First-principles data

orthorhombic K₂Li₁₄Pb₃O₁₄ (No. 71) was studied in DFT-r2SCAN, where its 50 K vibrational entropy equals 43 J/(mol K), its 100 K vibrational entropy equals 145 J/(mol K), its 200 K vibrational entropy equals 386 J/(mol K), its 298 K vibrational entropy equals 610 J/(mol K), its 600 K vibrational entropy equals 1102 J/(mol K) and its 1000 K vibrational entropy equals 1502 J/(mol K).
Within r²SCAN+rVV10, trigonal CaBr₂·6H₂O (No. 150) is found to have a 50 K vibrational entropy of 36 J/(mol K), a 100 K vibrational entropy of 107 J/(mol K), a 200 K vibrational entropy of 244 J/(mol K), a 298 K vibrational entropy of 351 J/(mol K), a 600 K vibrational entropy of 586 J/(mol K) and a 1000 K vibrational entropy of 783 J/(mol K). In experiments on it, the standard entropy is 98 cal/(mol K) for CaBr2(H2O)6 (298 K).
Within r²SCAN+rVV10, triclinic RbBi₂Br₇ (No. 2) is found to have a 50 K vibrational entropy of 139 J/(mol K), a 100 K vibrational entropy of 271 J/(mol K), a 200 K vibrational entropy of 430 J/(mol K), a 298 K vibrational entropy of 527 J/(mol K), a 600 K vibrational entropy of 700 J/(mol K) and a 1000 K vibrational entropy of 827 J/(mol K).
Within r²SCAN+rVV10, L-SbOF is found to have a 50 K vibrational entropy of 10.5 J/(mol K), a 100 K vibrational entropy of 28.5 J/(mol K), a 200 K vibrational entropy of 58.8 J/(mol K), a 298 K vibrational entropy of 81.6 J/(mol K), a 600 K vibrational entropy of 128.7 J/(mol K) and a 1000 K vibrational entropy of 165.6 J/(mol K).
Within DFT-r2SCAN, tetragonal Mn₃GeC (No. 140) is found to have a 50 K vibrational entropy of 5.5 J/(mol K), a 100 K vibrational entropy of 28.0 J/(mol K), a 200 K vibrational entropy of 78.0 J/(mol K), a 298 K vibrational entropy of 116.5 J/(mol K), a 600 K vibrational entropy of 195.5 J/(mol K) and a 1000 K vibrational entropy of 257.5 J/(mol K).
Within DFT-r2SCAN, triclinic Li₄P₂O₇ (No. 2) is found to have a 50 K vibrational entropy of 9 J/(mol K), a 100 K vibrational entropy of 38 J/(mol K), a 200 K vibrational entropy of 113 J/(mol K), a 298 K vibrational entropy of 185 J/(mol K), a 600 K vibrational entropy of 358 J/(mol K) and a 1000 K vibrational entropy of 508 J/(mol K).
monoclinic AgFeO₂ (No. 15) was studied in r²SCAN+U, where its 50 K vibrational entropy equals 10.0 J/(mol K), its 100 K vibrational entropy equals 28.4 J/(mol K), its 200 K vibrational entropy equals 65.2 J/(mol K), its 298 K vibrational entropy equals 95.6 J/(mol K), its 600 K vibrational entropy equals 158.0 J/(mol K) and its 1000 K vibrational entropy equals 207.2 J/(mol K).
monoclinic KYBeF₆ (No. 11) was studied in DFT-r2SCAN, where its 50 K vibrational entropy equals 18.0 J/(mol K), its 100 K vibrational entropy equals 62.1 J/(mol K), its 200 K vibrational entropy equals 147.6 J/(mol K), its 298 K vibrational entropy equals 215.1 J/(mol K), its 600 K vibrational entropy equals 352.8 J/(mol K) and its 1000 K vibrational entropy equals 463.5 J/(mol K).
orthorhombic AgNbS₃ (No. 63) was studied in DFT-r2SCAN, where its 50 K vibrational entropy equals 22.0 J/(mol K), its 100 K vibrational entropy equals 51.5 J/(mol K), its 200 K vibrational entropy equals 107.5 J/(mol K), its 298 K vibrational entropy equals 150.0 J/(mol K), its 600 K vibrational entropy equals 232.0 J/(mol K) and its 1000 K vibrational entropy equals 294.5 J/(mol K).
Within DFT-r2SCAN, mu-Ta₇Fe₆ is found to have a 50 K vibrational entropy of 35 J/(mol K), a 100 K vibrational entropy of 130 J/(mol K), a 200 K vibrational entropy of 299 J/(mol K), a 298 K vibrational entropy of 416 J/(mol K), a 600 K vibrational entropy of 636 J/(mol K) and a 1000 K vibrational entropy of 800 J/(mol K).
rhombohedral NaHoSe₂ (No. 166) was studied in r²SCAN+rVV10, where its 50 K vibrational entropy equals 18.0 J/(mol K), its 100 K vibrational entropy equals 56.8 J/(mol K), its 200 K vibrational entropy equals 115.2 J/(mol K), its 298 K vibrational entropy equals 152.8 J/(mol K), its 600 K vibrational entropy equals 221.2 J/(mol K) and its 1000 K vibrational entropy equals 271.6 J/(mol K).
monoclinic Si₂SeS₃ (No. 8) was studied in r²SCAN+rVV10, where its 50 K vibrational entropy equals 25.2 J/(mol K), its 100 K vibrational entropy equals 60.6 J/(mol K), its 200 K vibrational entropy equals 119.4 J/(mol K), its 298 K vibrational entropy equals 165.6 J/(mol K), its 600 K vibrational entropy equals 259.2 J/(mol K) and its 1000 K vibrational entropy equals 333.0 J/(mol K).
NiRhP (P4/nmm) was studied in DFT-r2SCAN, where its 50 K vibrational entropy equals 5.1 J/(mol K), its 100 K vibrational entropy equals 21.3 J/(mol K), its 200 K vibrational entropy equals 54.3 J/(mol K), its 298 K vibrational entropy equals 79.2 J/(mol K), its 600 K vibrational entropy equals 128.4 J/(mol K) and its 1000 K vibrational entropy equals 165.9 J/(mol K).
monoclinic PuH₂CP₂O₆ (No. 12) was studied in DFT-r2SCAN, where its 50 K vibrational entropy equals 13 J/(mol K), its 100 K vibrational entropy equals 47 J/(mol K), its 200 K vibrational entropy equals 115 J/(mol K), its 298 K vibrational entropy equals 174 J/(mol K), its 600 K vibrational entropy equals 318 J/(mol K) and its 1000 K vibrational entropy equals 446 J/(mol K).
zircon-type CeSiO₄ was studied in DFT-r2SCAN, where its 50 K vibrational entropy equals 5.4 J/(mol K), its 100 K vibrational entropy equals 24.0 J/(mol K), its 200 K vibrational entropy equals 67.8 J/(mol K), its 298 K vibrational entropy equals 105.6 J/(mol K), its 600 K vibrational entropy equals 190.8 J/(mol K) and its 1000 K vibrational entropy equals 261.6 J/(mol K).
MoTe2O7 (P21/c) was studied in DFT-r2SCAN, where its 50 K vibrational entropy equals 22 J/(mol K), its 100 K vibrational entropy equals 65 J/(mol K), its 200 K vibrational entropy equals 148 J/(mol K), its 298 K vibrational entropy equals 217 J/(mol K), its 600 K vibrational entropy equals 364 J/(mol K) and its 1000 K vibrational entropy equals 484 J/(mol K).
Within r²SCAN+U, monoclinic Mn₂(SO₄)(OH)₂ (No. 15) is found to have a 50 K vibrational entropy of 13 J/(mol K), a 100 K vibrational entropy of 50 J/(mol K), a 200 K vibrational entropy of 122 J/(mol K), a 298 K vibrational entropy of 184 J/(mol K), a 600 K vibrational entropy of 324 J/(mol K) and a 1000 K vibrational entropy of 446 J/(mol K).
Within DFT-r2SCAN, trigonal YScTeO₆ (No. 163) is found to have a 50 K vibrational entropy of 8.1 J/(mol K), a 100 K vibrational entropy of 35.1 J/(mol K), a 200 K vibrational entropy of 99.0 J/(mol K), a 298 K vibrational entropy of 158.4 J/(mol K), a 600 K vibrational entropy of 290.7 J/(mol K) and a 1000 K vibrational entropy of 399.6 J/(mol K).
anticotunnite Li₂O was studied in DFT-r2SCAN, where its 50 K vibrational entropy equals 0.9 J/(mol K), its 100 K vibrational entropy equals 5.4 J/(mol K), its 200 K vibrational entropy equals 22.8 J/(mol K), its 298 K vibrational entropy equals 41.1 J/(mol K), its 600 K vibrational entropy equals 84.3 J/(mol K) and its 1000 K vibrational entropy equals 120.3 J/(mol K). As measured, Li2O (cubic, Fm-3m) has a standard entropy of 37.6 J/(mol K) (298.15 K).
rhombohedral Co₁₀Ge₃O₁₆ (No. 166) was studied in r²SCAN+U, where its 50 K vibrational entropy equals 20 J/(mol K), its 100 K vibrational entropy equals 107 J/(mol K), its 200 K vibrational entropy equals 331 J/(mol K), its 298 K vibrational entropy equals 534 J/(mol K), its 600 K vibrational entropy equals 972 J/(mol K) and its 1000 K vibrational entropy equals 1325 J/(mol K).
Within DFT-r2SCAN, hexagonal MoRu₃ (No. 194) is found to have a 50 K vibrational entropy of 5.6 J/(mol K), a 100 K vibrational entropy of 32.4 J/(mol K), a 200 K vibrational entropy of 84.4 J/(mol K), a 298 K vibrational entropy of 120.4 J/(mol K), a 600 K vibrational entropy of 187.6 J/(mol K) and a 1000 K vibrational entropy of 238.4 J/(mol K).
SrEr2S4 (Pnma) was studied in DFT-r2SCAN, where its 50 K vibrational entropy equals 25.2 J/(mol K), its 100 K vibrational entropy equals 78.4 J/(mol K), its 200 K vibrational entropy equals 168.0 J/(mol K), its 298 K vibrational entropy equals 231.0 J/(mol K), its 600 K vibrational entropy equals 347.9 J/(mol K) and its 1000 K vibrational entropy equals 436.1 J/(mol K).
triclinic Sr₄HfZr₃O₁₂ (No. 2) was studied in DFT-r2SCAN, where its 50 K vibrational entropy equals 32 J/(mol K), its 100 K vibrational entropy equals 126 J/(mol K), its 200 K vibrational entropy equals 314 J/(mol K), its 298 K vibrational entropy equals 464 J/(mol K), its 600 K vibrational entropy equals 776 J/(mol K) and its 1000 K vibrational entropy equals 1022 J/(mol K).
monoclinic Ba₂V(BO₃)₂ (No. 12) was studied in r²SCAN+U, where its 50 K vibrational entropy equals 20 J/(mol K), its 100 K vibrational entropy equals 65 J/(mol K), its 200 K vibrational entropy equals 152 J/(mol K), its 298 K vibrational entropy equals 221 J/(mol K), its 600 K vibrational entropy equals 373 J/(mol K) and its 1000 K vibrational entropy equals 502 J/(mol K).